1. RuOCl$_2$ [Immm, orthorhombic], 300 K: r2SCAN+rVV10 (remark: These force constants put the top of the spectrum at 860 cm⁻¹, where frozen waves give 912, so the fit is doubtful) median speed (heat carriers along the best direction) 4.6 km/s, median lifetime (heat carriers along the best direction) 13 ps
2. Pt$_2$TlS$_3$ [P-3m1, trigonal], 600 K: r2SCAN median speed (heat carriers along the best direction) 1.3 km/s, median lifetime (heat carriers along the best direction) 5.4 ps
3. ordered SnSe$_{0.5}$S$_{1.5}$ [Cm, monoclinic], 300 K: r2SCAN+rVV10 median speed (heat carriers along the best direction) 2.5 km/s, median lifetime (heat carriers along the best direction) 18 ps
4. LaCrSe3 [Pnma], at 300 K: r2SCAN median speed (heat carriers along the worst direction) 1.9 km/s, median lifetime (heat carriers along the worst direction) 12 ps